First-principles data

## tetragonal C2La3Sc3Tl2 (P-4m2, no. 115)
PET-OMat-S (machine-learned potential) results
cell volume: 238.1 Å³
number of formula units Z: 1

## CaLaO2(O2) (Cm)
r2SCAN results
unit cell volume (Z = 2): 184.8 Å³
volume per atom: 15.40 Å³